Computed values

We ran r2SCAN meta-GGA on cubic Yb4As3 and found that its unscreened plasma energy of free electrons is 0.65 eV, its lowest plasmon is 15.39 eV, its sunlight absorbed by an opaque piece is 63 %, its daylight through a 10 nm film is 58 % and its mean interband ε2 from 800 to 2500 nm is 6.2.
We ran r2SCAN with HSE06 band edges on crystalline Ir3Zn on amorphous Al2O3 with 7 O/nm² between them (remark: a learned potential made the glass; doubtful) and found that its hole barrier is 2.501 eV.